| compound | symmetry | method | field gradient Vzz (P) [×10²¹ V/m²] | field gradient's asymmetry (P) |
|---|---|---|---|---|
| Sb2(PO4)3 | R-3 | DFT-r2SCAN | 2.13 | 0.85 |